Simulation summary

compound, space group, theory, result
Ag2TlVF7, Imma, PBE+U, conventional cell volume (44 atoms) 752.8 Å³; volume per atom 17.11 Å³
orthorhombic Mo2PtPd3, #25, r2SCAN, unit cell volume 89.28 Å³; number of atoms in the cell 6
monoclinic CdZn3Te4, #8, r2SCAN, volume of the conventional unit cell 482.3 Å³; number of formula units Z 2
tetragonal TaRh, #129, PET-OMat-S (machine-learned potential), volume of the conventional unit cell 65.34 Å³; number of atoms in the cell 4; volume per atom 16.34 Å³
B19′ NiTi, -, PET-OMat-S (machine-learned potential), unit cell volume (Z = 2) 54.92 Å³; volume per atom 13.73 Å³
rhombohedral perovskite CsGeI3, -, PBEsol, cell volume V (hexagonal axes) 621.8 Å³; number of atoms in the cell 15; volume per atom 41.45 Å³
hexagonal Ti2GaN, #194, PET-OMAD-S (machine-learned potential), cell volume 101.2 Å³; number of atoms in the cell 8
C6N4, P21/c, HSE06+D3, cell volume V 318.4 Å³; number of formula units Z 2
rhombohedral CaLaAsSe, #160, PBEsol, "unit cell volume (hexagonal axes, 12 atoms) 327.4 Å³"
triclinic MgGaAlS3Se, #1, r2SCAN, cell volume 160.5 Å³; number of formula units Z 1
rhombohedral Pb4SSe2Te, #160, r2SCAN, unit cell volume (hexagonal axes) 719.7 Å³; number of formula units Z 3
tetragonal BeCdSn2P4, #82, r2SCAN, unit cell volume (Z = 2) 360.8 Å³; volume per atom 22.55 Å³